Calculated properties

According to r²SCAN, RuPt (P4/mmm) has a volume of the unit cell (Z = 1) of 28.69 Å³ and a volume per atom of 14.35 Å³.
At the r²SCAN level, PbAlIO6 (P312) shows a volume of the unit cell (9 atoms) of 121.1 Å³ and a volume per atom of 13.46 Å³.
At the SevenNet-0 (machine-learned potential) level, cotunnite hafnia (Pnma) shows a volume of the unit cell of 121.5 Å³ and a number of atoms in the cell of 12.
At the r2SCAN+U+rVV10 level, Bi2Ni2O5 (P-1) shows a volume of the unit cell (Z = 4) of 491.0 Å³ and a volume per atom of 13.64 Å³.
According to SOGGA11, Ti2AlC (R-3m) has a volume of the unit cell (hexagonal axes, 12 atoms) of 174.8 Å³.
According to AM05, CaNbNO2 (P4mm) has a volume of the unit cell of 67.67 Å³, a number of formula units Z of 1 and a volume per atom of 13.53 Å³.
At the r²SCAN level, LaYO3 (P-3m1) shows a volume of the unit cell (10 atoms) of 149.7 Å³.
At the r²SCAN level, MgYAgAu (I4/mmm) shows a volume of the unit cell of 330.3 Å³ and a number of formula units Z of 4.
According to GGA-PBEsol, Cr3FeSi4 (R3) has a volume of the unit cell (hexagonal axes, Z = 3) of 279.1 Å³.
At the PBE+U level, ZnO (F-43m) shows a volume of the unit cell of 99.34 Å³ and a number of atoms in the cell of 8.
According to r²SCAN, Ti2RuO6 (Pbcn) has a volume of the unit cell (Z = 4) of 373.0 Å³.
According to GGA-PBEsol, Sr3MnBi2O9 (P-3m1) has a volume of the unit cell (15 atoms) of 209.6 Å³.